Simulation summary

Ba2GaSbO6 (space group Fm-3m), K on Ba's site
functional: r2SCAN, against HSE06's band edges
dopant acceptor ionization energy E_A − E_V: 0.51 eV
min(E_T − E_V, E_C − E_T) for the deepest defect level: 0.51 eV

Mg₂GeSeBrCl₃ (space group P3m1), substitutional S impurity at the Cl site
functional: r2SCAN+rVV10, against HSE06's band edges
dopant acceptor ionization energy E_A − E_V: 0.67 eV
min(E_T − E_V, E_C − E_T) for the deepest defect level: 0.67 eV